DFT results

compound  space group  method  result
Cu<sub>2</sub>Fe  #139  r²SCAN  ε<sub>2</sub> at 3 eV excluding the intraband (Drude) term 13; ε<sub>2</sub> at 5 eV excluding the intraband (Drude) term 5.5
BiCo<sub>6</sub>Sc<sub>12</sub>  #204  r²SCAN  ε<sub>2</sub> at 3 eV excluding the intraband (Drude) term 16; ε<sub>2</sub> at 5 eV excluding the intraband (Drude) term 7.3
Al<sub>5</sub>Zn<sub>7</sub>Ca  #44  r²SCAN  ε<sub>2</sub> at 0.5 eV excluding the intraband (Drude) term 136; ε<sub>2</sub> at 0.75 eV excluding the intraband (Drude) term 98; ε<sub>2</sub> at 1 eV excluding the intraband (Drude) term 74; ε<sub>2</sub> at 1.25 eV excluding the intraband (Drude) term 58; ε<sub>2</sub> at 1.5 eV excluding the intraband (Drude) term 50; ε<sub>2</sub> at 2 eV excluding the intraband (Drude) term 35
AlIn<sub>8</sub>Ca<sub>2</sub>  #123  r²SCAN  ε<sub>2</sub> at 3 eV excluding the intraband (Drude) term 7.2; ε<sub>2</sub> at 5 eV excluding the intraband (Drude) term 3.2
InMgYCa  #216  r²SCAN  ε<sub>2</sub> at 3 eV excluding the intraband (Drude) term 12; ε<sub>2</sub> at 5 eV excluding the intraband (Drude) term 3.7
InAuBa<sub>2</sub>  #123  r²SCAN  ε<sub>2</sub> at 0.5 eV excluding the intraband (Drude) term 43; ε<sub>2</sub> at 0.75 eV excluding the intraband (Drude) term 59; ε<sub>2</sub> at 1 eV excluding the intraband (Drude) term 33; ε<sub>2</sub> at 1.25 eV excluding the intraband (Drude) term 18; ε<sub>2</sub> at 1.5 eV excluding the intraband (Drude) term 12; ε<sub>2</sub> at 2 eV excluding the intraband (Drude) term 5.9
YNiSn  Pnma  r²SCAN  ε<sub>2</sub> at 3 eV excluding the intraband (Drude) term 11; ε<sub>2</sub> at 5 eV excluding the intraband (Drude) term 8.4
Zr<sub>4</sub>GeC<sub>2</sub>Bi  #187  r²SCAN  ε<sub>2</sub> at 3 eV excluding the intraband (Drude) term 12; ε<sub>2</sub> at 5 eV excluding the intraband (Drude) term 9.7
Ag<sub>4</sub>Y<sub>3</sub>La  #123  r²SCAN  ε<sub>2</sub> at 3 eV excluding the intraband (Drude) term 6.4; ε<sub>2</sub> at 5 eV excluding the intraband (Drude) term 5.7
Zn<sub>2</sub>Cu<sub>15</sub>Sr<sub>2</sub>  #166  r²SCAN  ε<sub>2</sub> at 3 eV excluding the intraband (Drude) term 8.3; ε<sub>2</sub> at 5 eV excluding the intraband (Drude) term 4.3
In<sub>4</sub>CuIrSc<sub>2</sub>  #38  r²SCAN  ε<sub>2</sub> at 0.5 eV excluding the intraband (Drude) term 51; ε<sub>2</sub> at 0.75 eV excluding the intraband (Drude) term 45; ε<sub>2</sub> at 1 eV excluding the intraband (Drude) term 33; ε<sub>2</sub> at 1.25 eV excluding the intraband (Drude) term 26; ε<sub>2</sub> at 1.5 eV excluding the intraband (Drude) term 25; ε<sub>2</sub> at 2 eV excluding the intraband (Drude) term 17
Nb<sub>14</sub>Ba<sub>4</sub>O<sub>23</sub>  #65  r²SCAN  ε<sub>2</sub> at 0.5 eV excluding the intraband (Drude) term 18; ε<sub>2</sub> at 0.75 eV excluding the intraband (Drude) term 15; ε<sub>2</sub> at 1 eV excluding the intraband (Drude) term 9.1; ε<sub>2</sub> at 1.25 eV excluding the intraband (Drude) term 8.5; ε<sub>2</sub> at 1.5 eV excluding the intraband (Drude) term 7.2; ε<sub>2</sub> at 2 eV excluding the intraband (Drude) term 11
HfMgSc<sub>2</sub>P<sub>4</sub>  #10  r²SCAN  ε<sub>2</sub> at 0.5 eV excluding the intraband (Drude) term 19; ε<sub>2</sub> at 0.75 eV excluding the intraband (Drude) term 6.4; ε<sub>2</sub> at 1 eV excluding the intraband (Drude) term 2.9; ε<sub>2</sub> at 1.25 eV excluding the intraband (Drude) term 10; ε<sub>2</sub> at 1.5 eV excluding the intraband (Drude) term 15; ε<sub>2</sub> at 2 eV excluding the intraband (Drude) term 14
NiCu2Al3  P4/mmm  r²SCAN  ε<sub>2</sub> at 0.5 eV excluding the intraband (Drude) term 37; ε<sub>2</sub> at 0.75 eV excluding the intraband (Drude) term 17; ε<sub>2</sub> at 1 eV excluding the intraband (Drude) term 15; ε<sub>2</sub> at 1.25 eV excluding the intraband (Drude) term 20; ε<sub>2</sub> at 1.5 eV excluding the intraband (Drude) term 37; ε<sub>2</sub> at 2 eV excluding the intraband (Drude) term 28
Pd<sub>4</sub>Mg<sub>4</sub>Sc<sub>3</sub>  #71  r²SCAN  ε<sub>2</sub> at 0.5 eV excluding the intraband (Drude) term 108; ε<sub>2</sub> at 0.75 eV excluding the intraband (Drude) term 67; ε<sub>2</sub> at 1 eV excluding the intraband (Drude) term 43; ε<sub>2</sub> at 1.25 eV excluding the intraband (Drude) term 29; ε<sub>2</sub> at 1.5 eV excluding the intraband (Drude) term 17; ε<sub>2</sub> at 2 eV excluding the intraband (Drude) term 9.8
PtY<sub>4</sub>PTe<sub>2</sub>  #10  r²SCAN+rVV10  ε<sub>2</sub> at 0.5 eV excluding the intraband (Drude) term 38; ε<sub>2</sub> at 0.75 eV excluding the intraband (Drude) term 22; ε<sub>2</sub> at 1 eV excluding the intraband (Drude) term 9.1; ε<sub>2</sub> at 1.25 eV excluding the intraband (Drude) term 5.6; ε<sub>2</sub> at 1.5 eV excluding the intraband (Drude) term 4.2; ε<sub>2</sub> at 2 eV excluding the intraband (Drude) term 3.0
Ag<sub>4</sub>Mg<sub>2</sub>Sr<sub>3</sub>  #12  r²SCAN  ε<sub>2</sub> at 3 eV excluding the intraband (Drude) term 2.7; ε<sub>2</sub> at 5 eV excluding the intraband (Drude) term 2.8
Rh<sub>3</sub>Sr<sub>2</sub>Ge<sub>2</sub>  #51  r²SCAN  ε<sub>2</sub> at 3 eV excluding the intraband (Drude) term 10; ε<sub>2</sub> at 5 eV excluding the intraband (Drude) term 4.5
Ag<sub>2</sub>Cu<sub>7</sub>  #139  r²SCAN  ε<sub>2</sub> at 3 eV excluding the intraband (Drude) term 5.3; ε<sub>2</sub> at 5 eV excluding the intraband (Drude) term 5.6
CuPtSr<sub>2</sub>  #38  r²SCAN  ε<sub>2</sub> at 0.5 eV excluding the intraband (Drude) term 15; ε<sub>2</sub> at 0.75 eV excluding the intraband (Drude) term 13; ε<sub>2</sub> at 1 eV excluding the intraband (Drude) term 14; ε<sub>2</sub> at 1.25 eV excluding the intraband (Drude) term 17; ε<sub>2</sub> at 1.5 eV excluding the intraband (Drude) term 15; ε<sub>2</sub> at 2 eV excluding the intraband (Drude) term 13
ZnPt<sub>5</sub>Mg<sub>2</sub>Si<sub>2</sub>  #127  r²SCAN  ε<sub>2</sub> at 0.5 eV excluding the intraband (Drude) term 67; ε<sub>2</sub> at 0.75 eV excluding the intraband (Drude) term 39; ε<sub>2</sub> at 1 eV excluding the intraband (Drude) term 36; ε<sub>2</sub> at 1.25 eV excluding the intraband (Drude) term 25; ε<sub>2</sub> at 1.5 eV excluding the intraband (Drude) term 18; ε<sub>2</sub> at 2 eV excluding the intraband (Drude) term 16
GaAg<sub>2</sub>Mg<sub>8</sub>  #71  r²SCAN  ε<sub>2</sub> at 3 eV excluding the intraband (Drude) term 7.4; ε<sub>2</sub> at 5 eV excluding the intraband (Drude) term 1.4
CoZrSc<sub>4</sub>  #123  r²SCAN  ε<sub>2</sub> at 3 eV excluding the intraband (Drude) term 11; ε<sub>2</sub> at 5 eV excluding the intraband (Drude) term 5.8
Li<sub>2</sub>As  #190  r²SCAN  ε<sub>2</sub> at 0.5 eV excluding the intraband (Drude) term 2.5; ε<sub>2</sub> at 0.75 eV excluding the intraband (Drude) term 2.5; ε<sub>2</sub> at 1 eV excluding the intraband (Drude) term 3.4; ε<sub>2</sub> at 1.25 eV excluding the intraband (Drude) term 3.2; ε<sub>2</sub> at 1.5 eV excluding the intraband (Drude) term 2.1; ε<sub>2</sub> at 2 eV excluding the intraband (Drude) term 4.2